DFT results

tantalum hemicarbide in #162 by r2SCAN => unit cell volume (Z = 3) 124.1 Å³
InGaS2Se in #36 by HSE06+D3 => volume of the unit cell (20 atoms) 474.5 Å³
SnGeS4 in #7 by r2SCAN => unit cell volume 314.3 Å³, number of atoms in the cell 12
HfZrTi2N4 in I4/mmm by N12 => unit cell volume 167.1 Å³, number of atoms in the cell 16, volume per atom 10.44 Å³
CaMg2NP in P4/mmm by PBEsol => unit cell volume 81.79 Å³, number of formula units Z 1
ScNbF7 in P42nm by BEEF-vdW => volume of the unit cell (Z = 2) 258.1 Å³
SbAl3P4 in #156 by WC => unit cell volume (Z = 1) 180.8 Å³
bismuth(III) telluride in #8 by rVV10 => unit cell volume (Z = 2) 366.2 Å³
NaScTeSe in #156 by r2SCAN+rVV10 => conventional cell volume (Z = 2) 204.8 Å³, volume per atom 25.60 Å³
K4SSe in #123 by PBEsol+D3(BJ) => unit-cell volume 195.2 Å³, number of formula units Z 1
YZn2Ga2 in #139 by r2SCAN+SOC => unit cell volume 179.3 Å³, number of atoms in the cell 10
MnNiZn4Cd2 in #123 by PET-OMat-S (machine-learned potential) => cell volume (Z = 1) 123.4 Å³